{"compound": "HgCuAgGeTe₄", "space_group": "Ama2", "method": "PET-OMat-S (machine-learned potential)", "Voigt–Reuss–Hill shear modulus [GPa]": 10.41, "Hill-averaged Young's modulus [GPa]": 28.72, "Poisson's ratio (Hill)": 0.379, "v_L (polycrystal) [km/s]": 2.921, "v_t (polycrystal) [km/s]": 1.288, "Debye temperature from elastic constants [K]": 136.9}